Within r2SCAN, orthorhombic CsLi2BS3 (#62) (T = 300 K) is found to have a frequency below which heat is carried in 100 nm grains (50%) of 57 cm-1 and a frequency below which heat is carried in 100 nm grains (90%) of 270 cm-1.